First-principles data

1. CsCrOF3 [No. 55]: r²SCAN magnetic moment per formula unit 0.00 μB
2. FeNi2Bi [No. 2]: r2SCAN+rVV10 (remark: the magnetic order is undecided) magnetic moment per formula unit 4.27 μB
3. Cs2Cu3ZrF12 [No. 11]: r²SCAN magnetic moment per formula unit 1.00 μB
4. ScFe [P21/m]: r²SCAN (remark: the magnetic order is undecided) magnetic moment per formula unit 1.5 μB
5. AsCl5 [I41/amd]: r2SCAN+D3 magnetic moment per formula unit 0.00 μB
6. NbCo4Cu [No. 216]: r²SCAN magnetic moment per formula unit 5.65 μB
7. scheelite-type ZrGeO4: HSE06 magnetic moment per formula unit 0.00 μB
8. RbTl2MnCl5 [No. 140]: r2SCAN+U+rVV10 magnetic moment per formula unit 0.00 μB